At the DFT-PBEsol level, tetragonal Rb₂ClF (P4/mmm, no. 123) (remark: doubtful: the cell and its end members may not have kept one structure) shows a formation energy referenced to the Fm3̄m phases of RbCl and RbF of 95.81 meV/atom.